First-principles data

Crystal  Space group  Functional  Result
NiRu  P4/mmm  r²SCAN  cell volume 24.10 Å³; number of formula units Z 1
cesium calcium plutonium iodide (Cs2CaPuI6)  Fm-3m  r2SCAN+rVV10  cell volume 1903 Å³; number of atoms in the cell 40; volume per atom 47.58 Å³
Rb2I2BrCl  Cm  DFT-LDA  cell volume 467.2 Å³; number of atoms in the cell 12; volume per atom 38.93 Å³
cesium ytterbium chloride (Cs2YbCl4)  I4/mmm  r2SCAN+rVV10  cell volume 485.8 Å³; number of formula units Z 2
Hf2Nb intermetallic  P-3m1  MACE-MPA-0 (machine-learned potential)  cell volume 126.8 Å³; number of atoms in the cell 6
Pd4Ag intermetallic  C2/m  SevenNet-l3i5 (machine-learned potential)  cell volume (Z = 2) 158.8 Å³
LaAg4 intermetallic  I4/mmm  HSE  cell volume 223.5 Å³; number of atoms in the cell 10
Ca6Mg2Cu3Ag intermetallic  I4mm  BEEF-vdW  cell volume (24 atoms) 642.4 Å³; volume per atom 26.77 Å³
chalcopyrite silver indium ditelluride  -  DFT-LDA  cell volume (16 atoms) 505.4 Å³
indium aluminum nitride (InAlN2)  P3m1  PET-OMat-S (machine-learned potential)  cell volume (4 atoms) 53.00 Å³
CrPTe3  C2/m  r2SCAN+rVV10  cell volume 550.4 Å³; number of formula units Z 4
hexagonal β-cuprous thiocyanate  -  HSE  cell volume (Z = 2) 143.6 Å³